Calculations on Y4MgZn in P4/mmm with DFT-r2SCAN yield an Y 4d orbital occupancy per atom of 2.3, a normalized first moment of the occupied Y 4d projected density of states about E$_{F}$ of -1.07 eV, a Zn 3d orbital occupancy per atom of 9.9 and a normalized first moment of the occupied Zn 3d projected density of states about E$_{F}$ of -7.18 eV.
Calculations on La$_{2}$Pd$_{4}$InSi$_{3}$ in #115 with DFT-r2SCAN yield an In 5s orbital occupancy per atom of 1.1, a normalized first moment of the occupied In 5s projected density of states about E$_{F}$ of -5.97 eV, an In 5p orbital occupancy per atom of 2.0, a normalized first moment of the occupied In 5p projected density of states about E$_{F}$ of -3.16 eV, a Si 3p orbital occupancy per atom of 2.8 and a normalized first moment of the occupied Si 3p projected density of states about E$_{F}$ of -3.09 eV.
Calculations on Pd$_{6}$SiBi$_{2}$ in #71 with DFT-r2SCAN yield a Pd 4d orbital occupancy per atom of 9.3, a normalized first moment of the occupied Pd 4d projected density of states about E$_{F}$ of -3.26 eV, a Si 3p orbital occupancy per atom of 2.7, a normalized first moment of the occupied Si 3p projected density of states about E$_{F}$ of -4.55 eV, a Bi 6s orbital occupancy per atom of 1.8 and a normalized first moment of the occupied Bi 6s projected density of states about E$_{F}$ of -11.38 eV.
With DFT-r2SCAN, we obtain for PrSbO$_{4}$ in #14 an O 2p orbital occupancy per atom of 5.0 and an occupied O 2p band center relative to the valence band maximum of -1.83 eV.
Calculations on Mn$_{2}$CrTaO$_{6}$ in #146 with r2SCAN+U yield an O 2p orbital occupancy per atom of 5.1 and an occupied O 2p band center relative to the valence band maximum of -3.64 eV.
Calculations on K$_{8}$Na$_{3}$Tl$_{13}$ in #166 with DFT-r2SCAN yield a K 3p orbital occupancy per atom of 6.0, a normalized first moment of the occupied K 3p projected density of states about E$_{F}$ of -15.63 eV, a Tl 6s orbital occupancy per atom of 1.6, a normalized first moment of the occupied Tl 6s projected density of states about E$_{F}$ of -5.68 eV, a Tl 6p orbital occupancy per atom of 2.0 and a normalized first moment of the occupied Tl 6p projected density of states about E$_{F}$ of -1.64 eV.
With DFT-r2SCAN, we obtain for AgScS$_{2}$ in #164 an Ag 4d orbital occupancy per atom of 9.8, an occupied Ag 4d band center relative to the valence band maximum of -3.19 eV, a Sc 3d orbital occupancy per atom of 1.7, a S 3p orbital occupancy per atom of 4.9 and an occupied S 3p band center relative to the valence band maximum of -2.90 eV.
With DFT-r2SCAN, we obtain for K$_{3}$TlY$_{2}$O$_{6}$ in #12 an Y 4d orbital occupancy per atom of 1.2, an occupied Y 4d band center relative to the valence band maximum of -1.71 eV, an O 2p orbital occupancy per atom of 5.0 and an occupied O 2p band center relative to the valence band maximum of -1.09 eV.
Calculations on SrLaAuSn in #216 with DFT-r2SCAN yield a Sn 5s orbital occupancy per atom of 1.5, a normalized first moment of the occupied Sn 5s projected density of states about E$_{F}$ of -7.23 eV, a Sn 5p orbital occupancy per atom of 3.5 and a normalized first moment of the occupied Sn 5p projected density of states about E$_{F}$ of -1.62 eV.
Calculations on PtSn$_{3}$S$_{8}$ in #166 with r2SCAN+rVV10 yield a Pt 5d orbital occupancy per atom of 8.2, an occupied Pt 5d band center relative to the valence band maximum of -3.99 eV, a Sn 5s orbital occupancy per atom of 1.2, an occupied Sn 5s band center relative to the valence band maximum of -7.75 eV, a Sn 5p orbital occupancy per atom of 2.0 and a S 3p orbital occupancy per atom of 4.5.
With DFT-r2SCAN, we obtain for xanthoconite (Ag$_{3}$AsS$_{3}$) an Ag 4d orbital occupancy per atom of 9.8, an occupied Ag 4d band center relative to the valence band maximum of -3.38 eV, an As 4s orbital occupancy per atom of 1.8, an occupied As 4s band center relative to the valence band maximum of -10.73 eV, an As 4p orbital occupancy per atom of 2.8 and a S 3p orbital occupancy per atom of 4.7.
With r2SCAN+rVV10, we obtain for PaOSeI in R3m a Se 4p orbital occupancy per atom of 4.2, an occupied Se 4p band center relative to the valence band maximum of -1.86 eV, an I 5p orbital occupancy per atom of 5.0 and an occupied I 5p band center relative to the valence band maximum of -2.19 eV.